| Crystal | Symmetry | Theory | Result |
|---|---|---|---|
| ScPdCuSn | F$\bar{4}$3m | DFT (PBEsol) | conventional cell volume (16 atoms) 264.6 Å³ |
| Ti$_3$Cu$_2$Ga | Fd$\bar{3}$m | DFT (r2SCAN) | unit cell volume (Z = 16) 1430 Å³; volume per atom 14.90 Å³ |
| Cu$_3$Al | P3m1 | EAM (force field) | unit cell volume (8 atoms) 98.14 Å³ |
| GeICl | P2$_1$/m | DFT (r2SCAN) | unit cell volume 222.4 Å³; number of atoms in the cell 6 |
| NaCuS | P6$_3$/mmc | HSE03 | volume of the conventional unit cell 108.5 Å³; number of atoms in the cell 6; volume per atom 18.09 Å³ |
| Sc$_2$ZrRh$_3$ | Cmmm | DFT (r2SCAN) | unit cell volume (Z = 2) 204.0 Å³; volume per atom 17.00 Å³ |
| Tb$_2$Ti$_2$O$_5$S$_2$ | I4/mmm | DFT (PBE) | unit cell volume (22 atoms) 332.9 Å³; volume per atom 15.13 Å³ |
| Ta$_3$W$_2$Mo$_3$ | Pmmm | DFT (r2SCAN) | volume of the conventional unit cell 131.6 Å³; number of atoms in the cell 8 |
| FeNiB$_2$ | Amm2 | DFT (PBEsol) | cell volume V (8 atoms) 62.01 Å³ |
| La$_2$Rh | R$\bar{3}$m | DFT (r2SCAN) | unit cell volume (hexagonal axes, 9 atoms) 289.7 Å³ |
| CaGa2Se4 | P-42m | DFT (PBEsol) | cell volume (Z = 1) 198.3 Å³ |
| Pb$_3$Si$_2$C$_3$ | Fmm2 | r²SCAN+SOC | volume of the unit cell (32 atoms) 630.4 Å³ |
| MgZr$_2$In | Cmmm | hybrid DFT (HSE06) | unit cell volume 174.1 Å³; number of formula units Z 2 |
| Mg$_2$SeTe | R3m | DFT (PBEsol) | unit cell volume (hexagonal axes) 355.2 Å³; number of formula units Z 3 |
| ScOBr | Pmmn | r²SCAN+D4 | unit cell volume 122.2 Å³; number of atoms in the cell 6; volume per atom 20.37 Å³ |
| Pb2AlNbO6 | Pmm2 | MACE-MPA-0 (machine-learned potential) | volume of the conventional unit cell 130.1 Å³; number of formula units Z 1; volume per atom 13.01 Å³ |